[HSE06] monoclinic HfO2 (space group P21/c), Sr on Hf's site next to W on Hf's site: binding energy Eb (Fermi level in the middle of the gap, positive means attraction) = 1.21 eV